DFT (PBE) gives Al₂Ti₃W₃ in #155 a volume of 15.9 Å^3/atom.

DFT (r2SCAN) gives AsCsF₇Sb in #2 a density of 4.14 g/cm³, an energy relative to the most stable decomposition products of 12 meV per atom and an E_coh per atom of 3.78 eV/atom.